Simulation summary

Q: What does PBEsol, harmonic give for YAu₂Si₂ (I4/mmm) (element: Au)?
A: The PBEsol rms displacement of Au along one axis at 298 K is 0.098 Å.

Q: What does PBEsol, harmonic give for PtAu₂ (I4/mmm) (element: Au)?
A: The PBEsol rms displacement of Au along one axis at 298 K is 0.080 Å.